Calculated properties

[r²SCAN] AlAg₂Ca in No. 166: daylight transmission at 10 nm thickness = 58 %, hyperbolic window width = 0.00 eV, absorptive part ε2 of the interband dielectric function averaged from 800 to 2500 nm = 25